Calculated properties

DFT (LDA) predicts that TiZrMn<sub>2</sub>O<sub>6</sub> in R3 has a unit cell volume (hexagonal axes) of 319.9 Å³, a number of formula units Z of 3 and a volume per atom of 10.66 Å³.

DFT-r2SCAN gives Al<sub>5</sub>Ir<sub>4</sub> in I4/mmm a unit cell volume (18 atoms) of 246.1 Å³.

DFT-PBEsol gives PdCu<sub>2</sub>V in I4/mmm a unit cell volume of 200.5 Å³, a number of formula units Z of 4 and a volume per atom of 12.53 Å³.

DFT (LDA) gives Zn<sub>2</sub>GeSe<sub>3</sub> in P3m1 a unit cell volume (Z = 1) of 145.0 Å³.

DFT-HSE06 gives MgNd<sub>2</sub>GeO<sub>6</sub> in P2<sub>1</sub>/c a unit cell volume (Z = 2) of 229.8 Å³.

r2SCAN+rVV10 gives Rb2SCl6 in Fm-3m a unit cell volume of 939.6 Å³ and a number of formula units Z of 4.

SevenNet-0 (machine-learned potential) gives AgSrOF in P4/nmm a unit cell volume of 129.5 Å³ and a number of formula units Z of 2.

HISS gives VLi<sub>3</sub>Te<sub>4</sub> in P-43m a unit cell volume (8 atoms) of 291.7 Å³ and a volume per atom of 36.47 Å³.

r2SCAN+rVV10 predicts that MoWTaS<sub>6</sub> in Cm has a unit cell volume (18 atoms) of 331.4 Å³.

DFT-r2SCAN predicts that Ga<sub>3</sub>Ni<sub>2</sub>La<sub>3</sub> in P-62m has a unit cell volume (Z = 1) of 178.5 Å³ and a volume per atom of 22.31 Å³.

PET-OMAD-S (machine-learned potential) gives SnCs<sub>4</sub>GeI<sub>7</sub>Cl<sub>5</sub> in P1 a unit cell volume (18 atoms) of 682.4 Å³.

DFT-PBEsol gives NbTaO<sub>5</sub> in Amm2 a unit cell volume of 191.7 Å³ and a number of formula units Z of 2.